## monoclinic SnCd2GeAs4 (C2)
DFT-r2SCAN results
unit cell volume (16 atoms): 429.5 Å³
volume per atom: 26.84 Å³

## orthorhombic Sn2Zn3Pt3 (Pmm2)
PET-OMAD-S (machine-learned potential) results
unit cell volume (Z = 1): 133.5 Å³

## trigonal Ta2Si4C5Ge (P3m1)
r2SCAN+rVV10 results
unit cell volume (Z = 1): 149.4 Å³
volume per atom: 12.45 Å³

## orthorhombic MoSc2C3 (Pbam)
DFT-r2SCAN results
unit cell volume: 287.3 Å³
number of atoms in the cell: 24

## hexagonal Pd3Ti3GeSi2 (P-62m)
optB86b-vdW results
unit cell volume: 136.1 Å³
number of atoms in the cell: 9

## hexagonal Al4GeC4 (P63mc)
DFT-r2SCAN results
unit cell volume: 208.6 Å³
number of atoms in the cell: 18
volume per atom: 11.59 Å³

## Eu2Au2Pb (P4/mbm)
PBE+U results
unit cell volume: 283.4 Å³
number of atoms in the cell: 10

## cubic InPt2Sc (Fm-3m)
r2SCAN+rVV10 results
unit cell volume (16 atoms): 277.3 Å³

## tetragonal ZnSr2N2 (I4/mmm)
r2SCAN+rVV10 results
unit cell volume (Z = 2): 187.3 Å³
volume per atom: 18.73 Å³

## BaSr2In3 (P4/mmm)
DFT-r2SCAN results
unit cell volume: 210.6 Å³
number of atoms in the cell: 6

## trigonal Ta2ZrC3 (P-3m1)
DFT-r2SCAN results
unit cell volume: 70.08 Å³
number of atoms in the cell: 6

## tetragonal K2SiH5F (I4mm)
DFT-r2SCAN results
unit cell volume (18 atoms): 240.5 Å³

## Cs4CaCdSe4 (I222)
r2SCAN+rVV10 results
unit cell volume (Z = 2): 780.2 Å³

## orthorhombic AgAuTi4 (Cmmm)
r2SCAN+rVV10 results
unit cell volume (12 atoms): 201.7 Å³

## trigonal ThGaScCsTe2 (P3m1)
DFT-r2SCAN results
unit cell volume (Z = 1): 206.6 Å³

## bcc gold
CHGNet 0.3.0 (machine-learned potential) results
unit cell volume (2 atoms): 36.36 Å³

## tetragonal Ir2LaGeP (P4/nmm)
DFT-r2SCAN results
unit cell volume (10 atoms): 176.5 Å³

## Pb4SSe2Te (P2/m)
r2SCAN+rVV10 results
unit cell volume: 236.7 Å³
number of atoms in the cell: 8
volume per atom: 29.59 Å³

## RbKGa2H2 (Cm)
DFT-r2SCAN results
unit cell volume: 276.1 Å³
number of formula units Z: 2
volume per atom: 23.01 Å³

## triclinic NbBO6Te (P-1)
DFT-HSE06 results
unit cell volume: 270.5 Å³
number of atoms in the cell: 18
volume per atom: 15.03 Å³

## trigonal ScLu2Li3Te6 (P-31m)
DFT-r2SCAN results
unit cell volume: 326.2 Å³
number of formula units Z: 1

## tetragonal NiCu2Sr2O2Se2 (I4/mmm)
r2SCAN+rVV10 results
unit cell volume (Z = 2): 294.6 Å³
volume per atom: 16.37 Å³

## tetragonal HfZrN2 (P4/mmm)
DFT-r2SCAN results
unit cell volume: 47.09 Å³
number of formula units Z: 1
volume per atom: 11.77 Å³

## Zr2Fe2Al (Cmmm)
DFT-r2SCAN results
unit cell volume (10 atoms): 171.1 Å³